{"compound": "YCuO3", "space_group": "Pbcm", "system": "Y 3d5/2 core level", "method": "HSE06", "binding energy relative to the valence band maximum [eV]": 153.21}
{"compound": "stannite-type AZTS", "system": "Sn 3d5/2 core level", "method": "HSE06", "binding energy relative to the valence band maximum [eV]": 483.14}
{"compound": "γ-Y2Si2O7", "space_group": "P21/c", "system": "O 1s core level", "method": "HSE06", "binding energy relative to the valence band maximum [eV]": 527.05}
{"compound": "C4H6F4Li2N2O11S4", "space_group": "P-1", "system": "S 2p core level, reference: 2H-TaS2, in space group 194", "method": "r2SCAN", "binding energy relative to the valence band maximum [eV]": 167.91, "ΔBE [eV]": 7.10, "initial-state contribution to the core-level shift [eV]": 4.36, "screening contribution to ΔE_B [eV]": 2.74}